Simulation summary

According to derived from DFT (r²SCAN), Li6ZnV3O3H6F23 (space group R3) has a band gap of the r2SCAN starting point for G0W0 of 3.83 eV.